{"formula": "Ti2Ir2PtZn", "sg": "C2/m", "xc": "r²SCAN", "total spin moment [μB per formula unit]": 0.00}
{"formula": "Sr6Ge", "sg": "P2_1/m, No. 11", "xc": "r²SCAN", "total spin moment [μB per formula unit]": 0.05}
{"formula": "Hf4Zr3N8", "sg": "C2/m, No. 12", "xc": "r²SCAN", "total spin moment [μB per formula unit]": 0.00}
{"formula": "Li2In(HPO4)(PO4)", "sg": "P2_1, No. 4", "xc": "r²SCAN", "total spin moment [μB per formula unit]": 0.00}
{"formula": "Mn3P2", "sg": "Pnma, No. 62", "xc": "r²SCAN", "total spin moment [μB per formula unit]": 0.00}
{"formula": "Ba3Al2Si2", "sg": "Immm", "xc": "r²SCAN+rVV10", "total spin moment [μB per formula unit]": 0.00}
{"formula": "Sr3Ca5Mn5Ti3O24", "sg": "P1, No. 1", "xc": "r²SCAN+U", "total spin moment [μB per formula unit]": 0.00}
{"formula": "Li7N2F", "sg": "C2, No. 5", "xc": "HSE06", "total spin moment [μB per formula unit]": 0.00}
{"formula": "UIrSi2", "sg": "Immm, No. 71", "xc": "r²SCAN", "remark": "another spin order may be lower", "total spin moment [μB per formula unit]": 2.07}
{"formula": "Ba3NiN2O", "sg": "P4/mmm, No. 123", "xc": "r²SCAN", "remark": "other calculations of this phase find no net moment", "total spin moment [μB per formula unit]": 2.00}
{"formula": "CoFe2CrO6", "sg": "C2/m, No. 12", "xc": "r²SCAN", "remark": "another spin order may be lower", "total spin moment [μB per formula unit]": 1.0}
{"formula": "Mn4ZnGaC2", "sg": "P-6m2", "xc": "SCAN", "remark": "other calculations of this phase find no net moment", "total spin moment [μB per formula unit]": 9.83}